At the r2SCAN level, zirconium copper carbide (Zr3Cu3C) (#227) shows a N_4d(EF) of Zr in states/(eV·Zr atom) of 0.94, a N_3d(EF) of Cu in states/(eV·Cu atom) of 0.16 and a N_2p(EF) of C in states/(eV·C atom) of 0.13.

According to r2SCAN, CaNiSb (Pnma) has a N_3d(EF) of Ca in states/(eV·Ca atom) of 0.28, a N_3d(EF) of Ni in states/(eV·Ni atom) of 0.78, a N_5s(EF) of Sb in states/(eV·Sb atom) of 0.019 and a N_5p(EF) of Sb in states/(eV·Sb atom) of 0.45.

According to r2SCAN, intermetallic Sc2NiPt (#38) has a N_3d(EF) of Sc in states/(eV·Sc atom) of 0.83, a N_3d(EF) of Ni in states/(eV·Ni atom) of 0.33 and a N_5d(EF) of Pt in states/(eV·Pt atom) of 0.14.

According to r2SCAN, La2Rh4Ga3Sn (P-4m2) has a N_5d(EF) of La in states/(eV·La atom) of 0.58, a N_4f(EF) of La in states/(eV·La atom) of 0.089, a N_4d(EF) of Rh in states/(eV·Rh atom) of 0.42, a N_4s(EF) of Ga in states/(eV·Ga atom) of 0.045, a N_4p(EF) of Ga in states/(eV·Ga atom) of 0.34 and a N_5s(EF) of Sn in states/(eV·Sn atom) of 0.042.